We ran r2SCAN meta-GGA on Mg2SSe (P4/mmm) and found that its volume of the unit cell is 75.87 Å³ and its number of formula units Z is 1. When AsSeI (P2_1/m) is calculated with MACE-MPA-0+D3(BJ) (machine-learned potential), the volume of the unit cell is 178.1 Å³ and the number of atoms in the cell is 6. When Sr12P6O (R-3) is calculated with r2SCAN+rVV10, the volume of the unit cell (hexagonal axes, 57 atoms) is 1814 Å³ and the volume per atom is 31.82 Å³. We ran r2SCAN meta-GGA on Ac4P3S (Cmmm) and found that its volume of the unit cell (16 atoms) is 489.8 Å³ and its volume per atom is 30.61 Å³. We ran DFT-LDA on Li2AlGaTe4 (I-4) and found that its volume of the unit cell is 453.5 Å³ and its number of formula units Z is 2. We ran r2SCAN meta-GGA on SrTaF7 (P21/m) and found that its volume of the unit cell is 235.8 Å³, its number of formula units Z is 2 and its volume per atom is 13.10 Å³. When Mg2Br3I (P3m1) is calculated with r2SCAN+rVV10, the volume of the unit cell is 170.1 Å³ and the number of formula units Z is 1. We ran r2SCAN+U on CaNdCoO4 (I4mm) and found that its volume of the unit cell (14 atoms) is 165.2 Å³. We ran r2SCAN meta-GGA on Rb2CuAuO4 (Amm2) and found that its volume of the unit cell (Z = 2) is 331.0 Å³ and its volume per atom is 20.69 Å³. When SrErAgSe3 (Cmcm) is calculated with r2SCAN+rVV10, the volume of the unit cell is 596.6 Å³ and the number of atoms in the cell is 24. We ran r2SCAN+rVV10 on BaSrZrWO4N2 (Cc) and found that its volume of the unit cell is 576.8 Å³ and its number of formula units Z is 4. When Ca2RhHfO6 (P21/c) is calculated with r2SCAN meta-GGA, the volume of the unit cell (Z = 2) is 239.8 Å³ and the volume per atom is 11.99 Å³. When MgSiN2 (Cm) is calculated with HSE06 hybrid DFT, the volume of the unit cell is 169.1 Å³, the number of atoms in the cell is 16 and the volume per atom is 10.57 Å³. We ran r2SCAN+rVV10 on Li2NbBiO6 (R3) and found that its volume of the unit cell (hexagonal axes, 30 atoms) is 348.5 Å³. We ran r2SCAN meta-GGA on MgZr2Ni2 (P4/mbm) and found that its volume of the unit cell (Z = 2) is 170.9 Å³. We ran HSE06+D3 on SnSe2 (P42/nmc) and found that its volume of the unit cell (6 atoms) is 167.8 Å³ and its volume per atom is 27.96 Å³. When Sc3Mg2 (R-3m) is calculated with r2SCAN meta-GGA, the volume of the unit cell (hexagonal axes, 15 atoms) is 364.8 Å³ and the volume per atom is 24.32 Å³. We ran r2SCAN meta-GGA on BaSbAs (P2_1/m) and found that its volume of the unit cell is 197.2 Å³ and its number of atoms in the cell is 6. When Ta4SeS (P4mm) is calculated with r2SCAN+rVV10, the volume of the unit cell (6 atoms) is 107.2 Å³ and the volume per atom is 17.87 Å³. When CoCu3 (Pmmm) is calculated with EAM (force field), the volume of the unit cell is 46.61 Å³ and the number of atoms in the cell is 4. When CdHg2Zn2Se5 (R3m) is calculated with DFT (PBEsol), the volume of the unit cell (hexagonal axes) is 780.5 Å³ and the number of formula units Z is 3. When CaMn2As2 (P-3m1) is calculated with r2SCAN meta-GGA, the volume of the unit cell (Z = 1) is 107.8 Å³. When K3AuI6 (P2_1/c) is calculated with r2SCAN+rVV10, the volume of the unit cell is 806.6 Å³, the number of formula units Z is 2 and the volume per atom is 40.33 Å³. We ran DFT (PBEsol) on A15 V3Ge (Pm-3n) and found that its volume of the unit cell is 104.1 Å³, its number of formula units Z is 2 and its volume per atom is 13.02 Å³.